Simulation summary

Calculations on Zr₂PbN (space group P6₃/mmc, hexagonal) with r2SCAN yield a total spin moment per formula unit of 0.00 μB.